First-principles data

Q: What does PBEsol, with the gap widened to HSE06's give for Ga<sub>2</sub>MgN<sub>4</sub>Si (space group I-42m)?
A: The electronic permittivity with the gap widened to HSE06's is 4.6 and the static permittivity with the gap widened to HSE06's is 9.0.

Task: estimate the PBEsol, with the gap widened to HSE06's result for Cu2Al2Te3S (space group C2).
Answer: electronic permittivity with the gap widened to HSE06's 7.8 and static permittivity with the gap widened to HSE06's 9.6

Q: What does PBEsol, with the gap widened to HSE06's give for Sc<sub>2</sub>Se<sub>2</sub>Te (space group Immm)?
A: The electronic permittivity with the gap widened to HSE06's is 10.3 and the static permittivity with the gap widened to HSE06's is 22.5.